{"compound": "CaY2S4", "space_group": "Pnma", "system": "lithium substitutional on calcium", "method": "DD-RSH-CAM", "transition level ε(-/+) measured from the VBM [eV]": 0.66, "transition level ε(-/+) measured down from the CBM [eV]": 2.32}
{"compound": "monazite-type BiPO4", "space_group": "P21/c", "system": "fluorine substitutional on oxygen, Wyckoff position 4e at (0.41, 0.2, 0.12)", "method": "DD-RSH-CAM", "transition level ε(-/+) measured from the VBM [eV]": 5.26, "transition level ε(-/+) measured down from the CBM [eV]": 1.23}
{"compound": "zinc-blende BP", "space_group": "F-43m", "system": "beryllium substitutional on boron", "method": "r2SCAN with HSE06 band edges", "transition level ε(-/0) measured from the VBM [eV]": 0.21, "transition level ε(-/0) measured down from the CBM [eV]": 1.76}
{"compound": "CaAgSb", "space_group": "Pnma", "system": "strontium substitutional on silver", "method": "HSE", "remark": "further charges may be stable", "transition level ε(0/+) measured from the VBM [eV]": 0.40, "transition level ε(0/+) measured down from the CBM [eV]": 0.02}
{"compound": "4H-SiC", "space_group": "P63mc", "system": "Si on C's site", "method": "r²SCAN", "transition level ε(0/+) measured from the VBM [eV]": 0.05}
{"compound": "WOBr4", "space_group": "I4", "system": "Br vacancy", "method": "HSE", "remark": "further charges may be stable", "transition level ε(0/+) measured from the VBM [eV]": 1.65, "transition level ε(0/+) measured down from the CBM [eV]": 0.15}
{"compound": "K3VO3S", "space_group": "P21/m", "system": "vacant sulfur site", "method": "HSE", "remark": "further charges may be stable", "transition level ε(0/+) measured from the VBM [eV]": 2.61, "transition level ε(0/+) measured down from the CBM [eV]": 1.73}
{"compound": "o-HfO2", "space_group": "Pca21", "system": "scandium substitutional on hafnium neighboring a strontium substitutional on hafnium", "method": "HSE", "remark": "the host may rearrange around Sc_Hf–Sr_Hf(+1)", "transition level ε(0/+) measured from the VBM [eV]": 0.74, "transition level ε(0/+) measured down from the CBM [eV]": 5.35}
{"compound": "NaCdAs", "space_group": "Pnma", "system": "In on Cd's site", "method": "r2SCAN with HSE06 band edges", "transition level ε(0/+) measured from the VBM [eV]": 0.23, "transition level ε(0/+) measured down from the CBM [eV]": 0.00}
{"compound": "Pr2O2Te", "space_group": "I4/mmm", "system": "fluorine substitutional on tellurium", "method": "HSE", "remark": "4f levels left out", "transition level ε(0/+) measured from the VBM [eV]": 2.29, "transition level ε(0/+) measured down from the CBM [eV]": 0.07}
{"compound": "monoclinic ZrO2", "system": "nitrogen substitutional on oxygen neighboring a hydrogen interstitial", "method": "PBE0", "remark": "N_O–H_i(+6) may not be converged; N_O–H_i(+5) may not be converged", "transition level ε(5+/6+) measured from the VBM [eV]": 1.15}
{"compound": "Ba2P2S6", "space_group": "P21/c", "system": "fluorine substitutional on sulfur, Wyckoff position 4e at (0.14, 0.21, 0.96)", "method": "r2SCAN+rVV10 with HSE06 band edges", "remark": "further charges may be stable", "transition level ε(-/+) measured from the VBM [eV]": 2.11, "transition level ε(-/+) measured down from the CBM [eV]": 2.19}
{"compound": "Bi(HSeO3)(SeO3)", "space_group": "Cc", "system": "fluorine substitutional on oxygen, position 4a, x/a = 0.22, y/b = 0.33, z/c = 0.62", "method": "r2SCAN+rVV10 with HSE06 band edges", "remark": "further charges may be stable", "transition level ε(-/+) measured from the VBM [eV]": 2.58, "transition level ε(-/+) measured down from the CBM [eV]": 2.30}
{"compound": "Ba2TiS4", "space_group": "Pnma", "system": "Ho on Ba's site, site 4c at 0.02 0.25 0.17", "method": "r2SCAN+rVV10 with HSE06 band edges", "remark": "further charges may be stable; 4f levels left out", "transition level ε(0/+) measured from the VBM [eV]": 2.48, "transition level ε(0/+) measured down from the CBM [eV]": 0.48}
{"compound": "In4Sn3O12", "space_group": "P1", "system": "native tin interstitial", "method": "DD-RSH-CAM", "remark": "further charges may be stable", "transition level ε(0/+) measured from the VBM [eV]": 3.76, "transition level ε(0/+) measured down from the CBM [eV]": 0.00}
{"compound": "ZnGa4As4S", "space_group": "R3m", "system": "S vacancy", "method": "HSE", "transition level ε(0/2+) measured from the VBM [eV]": 0.19, "transition level ε(0/2+) measured down from the CBM [eV]": 1.24}